r2SCAN+rVV10 predicts that hole self-trapping in W$_3$Te$_2$Se$_4$ (P$\bar{6}$m2, hexagonal) (remark: no self-trapped carrier was found) has a trapping energy of 0.00 eV.
r2SCAN+rVV10 predicts that hole self-trapping in ordered CuGa$_{0.5}$Al$_{0.5}$Te$_2$ (I$\bar{4}$, tetragonal) (remark: no self-trapped carrier was found) has a trapping energy of 0.00 eV.
r2SCAN+rVV10 gives hole self-trapping in ordered Mg$_{0.5}$Cd$_{0.25}$Zn$_{0.25}$Se (I$\bar{4}$2m, tetragonal) (remark: no self-trapped carrier was found) a trapping energy of 0.00 eV.
r2SCAN+rVV10 gives a small electron polaron in BaYCuSe$_3$ (Cmcm, orthorhombic) (remark: no self-trapped carrier was found) a trapping energy of 0.00 eV.
r2SCAN predicts that hole self-trapping in barite (barium sulfate) has a trapping energy of 1.06 eV, a level above valence band of 2.58 eV and a distortion energy of 1.52 eV.
r2SCAN+rVV10 gives a self-trapped electron in C10H10N2S6Zn (C2/c) a trapping energy of 0.55 eV, a level below conduction band of 1.45 eV and a distortion energy of 0.90 eV.
r2SCAN gives hole self-trapping in high-pressure clinoenstatite (magnesium metasilicate) a trapping energy of 0.91 eV, a level above valence band of 2.43 eV and a distortion energy of 1.52 eV.
r2SCAN+rVV10 gives a small electron polaron in tin monoxide (SnO) (Pmn2$_1$, orthorhombic) (remark: no self-trapped carrier was found) a trapping energy of 0.00 eV.
r2SCAN+rVV10 gives hole self-trapping in In$_2$TeSe$_4$ (I4/m, tetragonal) a trapping energy of 0.20 eV, a level above valence band of 0.65 eV, a distortion energy of 0.45 eV and a hopping barrier of 0.13 eV.
r2SCAN predicts that hole self-trapping in pyroxene CaZnGe$_2$O$_6$ has a trapping energy of 0.47 eV, a level above valence band of 1.17 eV and a distortion energy of 0.70 eV.
r2SCAN predicts that hole self-trapping in RbVO(P$_2$O$_7$) (P2$_1$/c, monoclinic) has a trapping energy of 0.81 eV, a level above valence band of 1.98 eV, a distortion energy of 1.17 eV and a hopping barrier of 0.27 eV.
r2SCAN predicts that a small electron polaron in KNa$_2$YSi$_6$O$_{15}$ (Imma, orthorhombic) (remark: no self-trapped carrier was found) has a trapping energy of 0.00 eV.
r2SCAN+rVV10 gives a small electron polaron in ordered AgAlTe$_{0.5}$Se$_{1.5}$ (C2, monoclinic) (remark: no self-trapped carrier was found) a trapping energy of 0.00 eV.
r2SCAN gives a self-trapped hole in Ga5P3Se3 (Pmm2) a trapping energy of 0.03 eV, a level above valence band of 0.32 eV and a distortion energy of 0.29 eV.
r2SCAN predicts that a small electron polaron in uranyl chloride (UO$_2$Cl$_2$) (Pnma, orthorhombic) has a trapping energy of 0.50 eV, a level below conduction band of 1.07 eV, a distortion energy of 0.57 eV and a hopping barrier of 0.12 eV.
r2SCAN predicts that hole self-trapping in lead hydroxyiodide (Pb(OH)I) (Pnma, orthorhombic) has a trapping energy of 0.36 eV, a level above valence band of 1.36 eV, a distortion energy of 1.00 eV and a hopping barrier of 0.11 eV.
r2SCAN+rVV10 predicts that a self-trapped electron in SbPS4 (P-1) has a trapping energy of 0.27 eV, a level below conduction band of 1.15 eV, a distortion energy of 0.88 eV and a hopping barrier of 0.23 eV.
r2SCAN predicts that hole self-trapping in Ca$_5$ZnO$_6$ (C2/m, monoclinic) has a trapping energy of 0.58 eV, a level above valence band of 1.51 eV, a distortion energy of 0.93 eV and a hopping barrier of 0.12 eV.
r2SCAN+rVV10 gives a self-trapped hole in Rb2CdCl4 (I4/mmm) a trapping energy of 0.88 eV, a level above valence band of 2.67 eV, a distortion energy of 1.79 eV and a hopping barrier of 0.15 eV.
r2SCAN predicts that hole self-trapping in Mg$_5$ZnO$_6$ (C2/m, monoclinic) has a trapping energy of 0.55 eV, a level above valence band of 1.57 eV, a distortion energy of 1.02 eV and a hopping barrier of 0.28 eV.
r2SCAN gives a small electron polaron in cubic Zn$_2$Ti$_3$O$_8$ a trapping energy of 0.13 eV, a level below conduction band of 0.82 eV, a distortion energy of 0.69 eV and a hopping barrier of 0.05 eV.
r2SCAN+rVV10 predicts that a small electron polaron in Ag$_2$BeSnSe$_4$ (I$\bar{4}$, tetragonal) (remark: no self-trapped carrier was found) has a trapping energy of 0.00 eV.
r2SCAN gives a self-trapped hole in Mg3ZnS4 (P-43m) (remark: no self-trapped carrier was found) a trapping energy of 0.00 eV.
r2SCAN gives hole self-trapping in antifluorite sodium sulfide (Fm$\bar{3}$m, cubic) a trapping energy of 0.32 eV, a level above valence band of 0.87 eV, a distortion energy of 0.55 eV and a hopping barrier of 0.05 eV.